With DFT-r2SCAN, we obtain for ThB6 in Pm-3m an interband contribution to ε2 at 0.5 eV of 11, an interband contribution to ε2 at 0.75 eV of 3.4, an interband contribution to ε2 at 1 eV of 2.0, an interband contribution to ε2 at 1.25 eV of 3.5, an interband contribution to ε2 at 1.5 eV of 4.3 and an interband contribution to ε2 at 2 eV of 5.2.
Calculations on Cu₂GeS₃ in P31m with DFT-r2SCAN yield an interband contribution to ε2 at 0.5 eV of 6.6, an interband contribution to ε2 at 0.75 eV of 9.0, an interband contribution to ε2 at 1 eV of 6.4, an interband contribution to ε2 at 1.25 eV of 4.8, an interband contribution to ε2 at 1.5 eV of 3.4 and an interband contribution to ε2 at 2 eV of 6.1.
With r²SCAN+rVV10, we obtain for La6GeP2Se3 in C2/m an interband contribution to ε2 at 3 eV of 7.0 and an interband contribution to ε2 at 5 eV of 7.7.
With DFT-r2SCAN, we obtain for CoScB₄ in Pbam an interband contribution to ε2 at 0.5 eV of 47, an interband contribution to ε2 at 0.75 eV of 33, an interband contribution to ε2 at 1 eV of 29, an interband contribution to ε2 at 1.25 eV of 19, an interband contribution to ε2 at 1.5 eV of 15 and an interband contribution to ε2 at 2 eV of 15.
With r²SCAN+rVV10, we obtain for BiBa₂Sb₂ in P4/mbm an interband contribution to ε2 at 3 eV of 11 and an interband contribution to ε2 at 5 eV of 4.2.
Calculations on Mg2Cu4Au3 in C2/m with DFT-r2SCAN yield an interband contribution to ε2 at 0.5 eV of 69, an interband contribution to ε2 at 0.75 eV of 30, an interband contribution to ε2 at 1 eV of 28, an interband contribution to ε2 at 1.25 eV of 21, an interband contribution to ε2 at 1.5 eV of 10 and an interband contribution to ε2 at 2 eV of 5.4.
With DFT-r2SCAN, we obtain for IrCo₂ in Cmcm an interband contribution to ε2 at 0.5 eV of 57, an interband contribution to ε2 at 0.75 eV of 45, an interband contribution to ε2 at 1 eV of 42, an interband contribution to ε2 at 1.25 eV of 41, an interband contribution to ε2 at 1.5 eV of 49 and an interband contribution to ε2 at 2 eV of 40.
Calculations on Pt₆MnSc in P4/mmm with DFT-r2SCAN yield an interband contribution to ε2 at 0.5 eV of 45, an interband contribution to ε2 at 0.75 eV of 41, an interband contribution to ε2 at 1 eV of 34, an interband contribution to ε2 at 1.25 eV of 30, an interband contribution to ε2 at 1.5 eV of 25 and an interband contribution to ε2 at 2 eV of 27.